{"compound": "X2 phase Y2SiO5", "system": "electrons in the conduction band", "method": "r2SCAN+SOC", "highest power factor over relaxation time (300 K) [×10¹⁰ W/(m K² s)]": 3.1, "highest power factor over relaxation time (600 K) [×10¹⁰ W/(m K² s)]": 7.1, "highest power factor over relaxation time (900 K) [×10¹⁰ W/(m K² s)]": 11}
{"compound": "Rb2PtI6", "space_group": "Fm-3m", "system": "electrons", "method": "HSE06+SOC", "highest power factor over relaxation time (300 K) [×10¹⁰ W/(m K² s)]": 6.9, "highest power factor over relaxation time (600 K) [×10¹⁰ W/(m K² s)]": 18, "highest power factor over relaxation time (900 K) [×10¹⁰ W/(m K² s)]": 30}
{"compound": "orthorhombic BaIn2", "space_group": "Imma, No. 74", "system": "electrons in the conduction band", "method": "HSE06+SOC", "highest power factor over relaxation time (300 K) [×10¹⁰ W/(m K² s)]": 0.11, "highest power factor over relaxation time (600 K) [×10¹⁰ W/(m K² s)]": 0.89, "highest power factor over relaxation time (900 K) [×10¹⁰ W/(m K² s)]": 3.1}
{"compound": "cubic Cs2RbBiF6", "space_group": "Fm-3m, No. 225", "system": "hole carriers", "method": "HSE06+SOC", "highest power factor over relaxation time (300 K) [×10¹⁰ W/(m K² s)]": 15, "highest power factor over relaxation time (600 K) [×10¹⁰ W/(m K² s)]": 18, "highest power factor over relaxation time (900 K) [×10¹⁰ W/(m K² s)]": 15}
{"compound": "K3ReO2(CN)4", "space_group": "P-1", "system": "electrons", "method": "HSE06+SOC", "remark": "The electrons are so heavy that they may hop rather than move in bands, which the calculation assumes", "highest power factor over relaxation time (300 K) [×10¹⁰ W/(m K² s)]": 3.1, "highest power factor over relaxation time (600 K) [×10¹⁰ W/(m K² s)]": 1.9, "highest power factor over relaxation time (900 K) [×10¹⁰ W/(m K² s)]": 1.5}
{"compound": "rhombohedral CsNdS2", "space_group": "R-3m, No. 166", "system": "hole carriers", "method": "hybrid DFT (HSE06)", "highest power factor over relaxation time (300 K) [×10¹⁰ W/(m K² s)]": 15, "highest power factor over relaxation time (600 K) [×10¹⁰ W/(m K² s)]": 42, "highest power factor over relaxation time (900 K) [×10¹⁰ W/(m K² s)]": 63}
{"compound": "rhombohedral MgZnSe2", "space_group": "R3m, No. 160", "system": "hole carriers", "method": "HSE06+SOC", "highest power factor over relaxation time (300 K) [×10¹⁰ W/(m K² s)]": 8.0, "highest power factor over relaxation time (600 K) [×10¹⁰ W/(m K² s)]": 24, "highest power factor over relaxation time (900 K) [×10¹⁰ W/(m K² s)]": 46}
{"compound": "triclinic BaAg2GeTe3S", "space_group": "P1, No. 1", "system": "electrons in the conduction band", "method": "HSE06+SOC", "highest power factor over relaxation time (300 K) [×10¹⁰ W/(m K² s)]": 4.1, "highest power factor over relaxation time (600 K) [×10¹⁰ W/(m K² s)]": 11, "highest power factor over relaxation time (900 K) [×10¹⁰ W/(m K² s)]": 17}
{"compound": "tetragonal CaLa2Ta2N6", "space_group": "I4/mmm, No. 139", "system": "electrons in the conduction band", "method": "HSE06+SOC", "highest power factor over relaxation time (300 K) [×10¹⁰ W/(m K² s)]": 8.1, "highest power factor over relaxation time (600 K) [×10¹⁰ W/(m K² s)]": 25, "highest power factor over relaxation time (900 K) [×10¹⁰ W/(m K² s)]": 42}
{"compound": "orthorhombic HgCdS2", "space_group": "Pna2_1, No. 33", "system": "hole carriers", "method": "r2SCAN+SOC", "remark": "The undoped crystal's own electrons and holes change the coefficient by 10 μV/K or more up to 10¹⁹ per cm³ at 900 K, and the second set's often at heavier doping and lower temperature too. Those values hang on the gap, and on giving electrons and holes the same relaxation time. r2SCAN usually makes a gap too narrow. HSE06 gives these bands a gap of 1.33 eV", "highest power factor over relaxation time (300 K) [×10¹⁰ W/(m K² s)]": 9.7, "highest power factor over relaxation time (600 K) [×10¹⁰ W/(m K² s)]": 29, "highest power factor over relaxation time (900 K) [×10¹⁰ W/(m K² s)]": 46}
{"compound": "monoclinic KTlO", "space_group": "C2/m, No. 12", "system": "electrons in the conduction band", "method": "r2SCAN+SOC", "highest power factor over relaxation time (300 K) [×10¹⁰ W/(m K² s)]": 5.4, "highest power factor over relaxation time (600 K) [×10¹⁰ W/(m K² s)]": 14, "highest power factor over relaxation time (900 K) [×10¹⁰ W/(m K² s)]": 24}
{"compound": "orthorhombic Cs2CO3", "space_group": "Pnma, No. 62", "system": "electrons in the conduction band", "method": "HSE06+SOC", "highest power factor over relaxation time (300 K) [×10¹⁰ W/(m K² s)]": 3.1, "highest power factor over relaxation time (600 K) [×10¹⁰ W/(m K² s)]": 8.7, "highest power factor over relaxation time (900 K) [×10¹⁰ W/(m K² s)]": 15}
{"compound": "SrLu2O4", "space_group": "Cmcm", "system": "holes", "method": "r2SCAN+SOC", "highest power factor over relaxation time (300 K) [×10¹⁰ W/(m K² s)]": 9.5, "highest power factor over relaxation time (600 K) [×10¹⁰ W/(m K² s)]": 19, "highest power factor over relaxation time (900 K) [×10¹⁰ W/(m K² s)]": 25}
{"compound": "NaCa2Si3O8(OH)", "space_group": "P-1", "system": "holes", "method": "HSE06+SOC", "remark": "The holes are so heavy that they may hop rather than move in bands, which the calculation assumes", "highest power factor over relaxation time (300 K) [×10¹⁰ W/(m K² s)]": 2.9, "highest power factor over relaxation time (600 K) [×10¹⁰ W/(m K² s)]": 3.5, "highest power factor over relaxation time (900 K) [×10¹⁰ W/(m K² s)]": 3.8}
{"compound": "antifluorite K2PtCl6", "system": "hole carriers", "method": "r2SCAN+SOC", "highest power factor over relaxation time (300 K) [×10¹⁰ W/(m K² s)]": 15, "highest power factor over relaxation time (600 K) [×10¹⁰ W/(m K² s)]": 20, "highest power factor over relaxation time (900 K) [×10¹⁰ W/(m K² s)]": 21}
{"compound": "orthorhombic CuPSe", "space_group": "Pnma, No. 62", "system": "electrons in the conduction band", "method": "r2SCAN+SOC", "remark": "The undoped crystal's own electrons and holes change the coefficient by 10 μV/K or more up to 10²¹ per cm³ at 300 K, up to 10²¹ at 600 K and up to 10²¹ at 900 K, and the second set's often at heavier doping and lower temperature too. Those values hang on the overlap, and on giving electrons and holes the same relaxation time. r2SCAN can close a real gap", "highest power factor over relaxation time (300 K) [×10¹⁰ W/(m K² s)]": 3.5, "highest power factor over relaxation time (600 K) [×10¹⁰ W/(m K² s)]": 12, "highest power factor over relaxation time (900 K) [×10¹⁰ W/(m K² s)]": 16}
{"compound": "Cd2Ge2As3P", "space_group": "C2", "system": "holes", "method": "r2SCAN+SOC", "remark": "The undoped crystal's own electrons and holes change the coefficient by 10 μV/K or more up to 10¹⁸ per cm³ at 600 K and up to 10¹⁹ at 900 K, and the second set's often at heavier doping and lower temperature too. Those values hang on the gap, and on giving electrons and holes the same relaxation time. r2SCAN usually makes a gap too narrow. HSE06 gives these bands a gap of 0.83 eV", "highest power factor over relaxation time (with a coefficient of at least 100 microvolt per K, 300 K) [×10¹⁰ W/(m K² s)]": 5.7, "highest power factor over relaxation time (with a coefficient of at least 100 microvolt per K, 600 K) [×10¹⁰ W/(m K² s)]": 27}
{"compound": "cubic BiIrS", "space_group": "P2_13, No. 198", "system": "electrons in the conduction band", "method": "r2SCAN+SOC", "remark": "The undoped crystal's own electrons and holes change the coefficient by 10 μV/K or more up to 10¹⁸ per cm³ at 600 K and up to 10¹⁹ at 900 K, and the second set's often at heavier doping and lower temperature too. Those values hang on the gap, and on giving electrons and holes the same relaxation time. r2SCAN usually makes a gap too narrow. HSE06 gives these bands a gap of 1.20 eV", "highest power factor over relaxation time (300 K) [×10¹⁰ W/(m K² s)]": 21, "highest power factor over relaxation time (600 K) [×10¹⁰ W/(m K² s)]": 56, "highest power factor over relaxation time (900 K) [×10¹⁰ W/(m K² s)]": 83}
{"compound": "orthorhombic Mg2CdTeSe2", "space_group": "Cmc2_1, No. 36", "system": "electrons in the conduction band", "method": "HSE06+SOC", "highest power factor over relaxation time (300 K) [×10¹⁰ W/(m K² s)]": 1.7, "highest power factor over relaxation time (600 K) [×10¹⁰ W/(m K² s)]": 4.7, "highest power factor over relaxation time (900 K) [×10¹⁰ W/(m K² s)]": 8.4}
{"compound": "cubic YRhTe", "space_group": "F-43m, No. 216", "system": "electrons in the conduction band", "method": "r2SCAN+SOC", "remark": "The undoped crystal's own electrons and holes change the coefficient by 10 μV/K or more up to 10¹⁸ per cm³ at 600 K and up to 10¹⁹ at 900 K, and the second set's often at heavier doping and lower temperature too. Those values hang on the gap, and on giving electrons and holes the same relaxation time. r2SCAN usually makes a gap too narrow. HSE06 gives these bands a gap of 0.79 eV", "highest power factor over relaxation time (300 K) [×10¹⁰ W/(m K² s)]": 18, "highest power factor over relaxation time (600 K) [×10¹⁰ W/(m K² s)]": 49, "highest power factor over relaxation time (900 K) [×10¹⁰ W/(m K² s)]": 86}
{"compound": "BiAlF6", "space_group": "R-3", "system": "electrons", "method": "HSE06+SOC", "remark": "The electrons are so heavy that they may hop rather than move in bands, which the calculation assumes", "highest power factor over relaxation time (300 K) [×10¹⁰ W/(m K² s)]": 14, "highest power factor over relaxation time (600 K) [×10¹⁰ W/(m K² s)]": 12, "highest power factor over relaxation time (900 K) [×10¹⁰ W/(m K² s)]": 8.7}
{"compound": "trigonal MgZnSnF6", "space_group": "P312, No. 149", "system": "hole carriers", "method": "r2SCAN+SOC", "highest power factor over relaxation time (300 K) [×10¹⁰ W/(m K² s)]": 8.8, "highest power factor over relaxation time (600 K) [×10¹⁰ W/(m K² s)]": 25, "highest power factor over relaxation time (900 K) [×10¹⁰ W/(m K² s)]": 38}
{"compound": "irarsite (IrAsS)", "space_group": "P213", "system": "holes", "method": "HSE06+SOC", "highest power factor over relaxation time (300 K) [×10¹⁰ W/(m K² s)]": 17, "highest power factor over relaxation time (600 K) [×10¹⁰ W/(m K² s)]": 51, "highest power factor over relaxation time (900 K) [×10¹⁰ W/(m K² s)]": 78}
{"compound": "diaspore (AlO(OH))", "space_group": "Pnma, No. 62", "system": "hole carriers", "method": "r2SCAN+SOC", "highest power factor over relaxation time (300 K) [×10¹⁰ W/(m K² s)]": 9.1, "highest power factor over relaxation time (600 K) [×10¹⁰ W/(m K² s)]": 25, "highest power factor over relaxation time (900 K) [×10¹⁰ W/(m K² s)]": 40}